Compound & Space group & Functional & Result \\
\hline
Ga₂ZnZr₂ & #43 & DFT (r2SCAN) & ħω_p 3.50 eV; root mean square (RMS) electron velocity on the Fermi surface 3.74 ×10⁵ m/s; bulk resistivity × electron mean free path 15.4 ×10⁻¹⁶ Ω m²; minimum plasma energy ħω_p 2.90 eV; maximum plasma frequency 4.04 eV; ρ × λ (best axis) 12.0 ×10⁻¹⁶ Ω m² \\
Heusler AlPt₂Sc & - & DFT (r2SCAN) & ħω_p 6.54 eV; root mean square (RMS) electron velocity on the Fermi surface 7.91 ×10⁵ m/s; bulk resistivity × electron mean free path 9.31 ×10⁻¹⁶ Ω m² \\
Hf2NiPt & Amm2 & DFT (r2SCAN) & ħω_p 3.94 eV; root mean square (RMS) electron velocity on the Fermi surface 4.61 ×10⁵ m/s; bulk resistivity × electron mean free path 15.3 ×10⁻¹⁶ Ω m²; minimum plasma energy ħω_p 3.56 eV; maximum plasma frequency 4.56 eV; ρ × λ (best axis) 11.9 ×10⁻¹⁶ Ω m² \\
AuAs₂Te & #10 & DFT (r2SCAN) & ħω_p 8.44 eV; root mean square (RMS) electron velocity on the Fermi surface 12.5 ×10⁵ m/s; bulk resistivity × electron mean free path 8.92 ×10⁻¹⁶ Ω m²; minimum plasma energy ħω_p 5.77 eV; maximum plasma frequency 9.72 eV; ρ × λ (best axis) 6.89 ×10⁻¹⁶ Ω m² \\
Y2CoPt & Amm2 & DFT (r2SCAN) & ħω_p 2.68 eV; root mean square (RMS) electron velocity on the Fermi surface 2.64 ×10⁵ m/s; bulk resistivity × electron mean free path 21.5 ×10⁻¹⁶ Ω m²; minimum plasma energy ħω_p 1.86 eV; maximum plasma frequency 3.47 eV; ρ × λ (best axis) 15.1 ×10⁻¹⁶ Ω m² \\
AlGaTi₄O₂ & #187 & DFT (r2SCAN) & ħω_p 2.77 eV; root mean square (RMS) electron velocity on the Fermi surface 2.46 ×10⁵ m/s; bulk resistivity × electron mean free path 17.1 ×10⁻¹⁶ Ω m²; minimum plasma energy ħω_p 2.01 eV; maximum plasma frequency 3.08 eV; ρ × λ (best axis) 13.4 ×10⁻¹⁶ Ω m² \\
PtPdSr₆Ba₂ & #225 & DFT (r2SCAN) & ħω_p 2.47 eV; root mean square (RMS) electron velocity on the Fermi surface 4.51 ×10⁵ m/s; bulk resistivity × electron mean free path 37.8 ×10⁻¹⁶ Ω m²; transport spin polarization Pt -26 % \\
MnSbTe & #156 & r2SCAN+rVV10 & ħω_p 4.41 eV; root mean square (RMS) electron velocity on the Fermi surface 6.66 ×10⁵ m/s; bulk resistivity × electron mean free path 17.2 ×10⁻¹⁶ Ω m²; minimum plasma energy ħω_p 3.10 eV; maximum plasma frequency 4.94 eV; ρ × λ (best axis) 13.7 ×10⁻¹⁶ Ω m² \\
MgPt6Sb & P4/mmm & DFT (r2SCAN) & ħω_p 3.22 eV; root mean square (RMS) electron velocity on the Fermi surface 3.44 ×10⁵ m/s; bulk resistivity × electron mean free path 17.8 ×10⁻¹⁶ Ω m²; minimum plasma energy ħω_p 3.21 eV; maximum plasma frequency 3.24 eV; ρ × λ (best axis) 17.7 ×10⁻¹⁶ Ω m² \\
Ta3V8Sn & P3m1 & DFT (r2SCAN) & ħω_p 2.49 eV; root mean square (RMS) electron velocity on the Fermi surface 2.10 ×10⁵ m/s; bulk resistivity × electron mean free path 17.8 ×10⁻¹⁶ Ω m²; minimum plasma energy ħω_p 1.48 eV; maximum plasma frequency 2.86 eV; ρ × λ (best axis) 13.8 ×10⁻¹⁶ Ω m² \\
Ni₂Ca₃As₃ & #63 & DFT (r2SCAN) & ħω_p 3.34 eV; root mean square (RMS) electron velocity on the Fermi surface 4.26 ×10⁵ m/s; bulk resistivity × electron mean free path 19.7 ×10⁻¹⁶ Ω m²; minimum plasma energy ħω_p 2.20 eV; maximum plasma frequency 4.45 eV; ρ × λ (best axis) 11.5 ×10⁻¹⁶ Ω m² \\
Sc6Mg7 & R-3m & DFT (r2SCAN) & ħω_p 2.98 eV; root mean square (RMS) electron velocity on the Fermi surface 2.62 ×10⁵ m/s; bulk resistivity × electron mean free path 15.4 ×10⁻¹⁶ Ω m²; minimum plasma energy ħω_p 2.49 eV; maximum plasma frequency 3.20 eV; ρ × λ (best axis) 13.3 ×10⁻¹⁶ Ω m² \\